DFT results

At the r2SCAN+D4 level, NO3Cl [Cmc21] shows a magnetic moment of 0.00 μB/formula unit.
According to r2SCAN+rVV10, NaBi12AlTe21 (sodium bismuth aluminum telluride) [P3] has a net moment of 0.00 μB/formula unit.
At the HSE level, Co4Pd2PtMn2 [C2/m] (remark: another spin order may be lower) shows a magnetic moment of 16.79 μB per formula unit.
At the r²SCAN level, Sr3Rh8B6 (strontium rhodium boride) [Fmmm] shows a magnetic moment of 0.00 μB per formula unit.